First-principles data

## CoBaGe₂ [Cmcm]
r2SCAN results
mean Bader charge (Ba): 1.22 e
mean Bader charge (Co): -0.08 e
mean Bader charge (Ge): -0.57 e